Computed values

| Compound | Symmetry | Functional | Remark | Result |
|---|---|---|---|---|
| Bi4Ni4Ti3 | I-42m, No. 121 | r2SCAN | without LO-TO splitting | top optical phonon 256 cm⁻¹ |
| CoLaN3 | C2/m, No. 12 | r2SCAN | - | shear modulus 22.3 GPa; Young's modulus 61.4 GPa; Poisson ratio 0.37; density 5.07 g/cm³; hydrostatic bulk modulus 79.9 GPa; universal anisotropy index 3.2 |
| cubic silicon (110) covered by tetragonal OsAl2 (101) | - | r2SCAN+rVV10 | - | work of separation 2.94 J/m²; shortest distance across 2.34 Å; interface dipole -0.665 eV |
| AlZn4Ag5 | P4/mmm, No. 123 | r2SCAN | - | colour CIELAB (L*) 83; colour CIELAB (a*) 0.00; colour CIELAB (b*) -3; colour CIELAB (C*) 3 |